First-principles data

formula & symmetry & functional & remark & ΔH$_f$ [eV per atom] \\
\hline
Hf$_4$Al$_3$C$_6$ & P6$_3$/mmc, #194 & r2SCAN meta-GGA & - & -0.77 \\
CsCuZrS3 & Cmcm & optB88-vdW & - & -1.43 \\
CoTaMo4 & Cmmm & AM05 & doubtful: it includes the strain energy of another functional's geometry & 0.12 \\
Be$_2$SbO$_3$F & R3, #146 & r2SCAN+rVV10 & - & -2.51 \\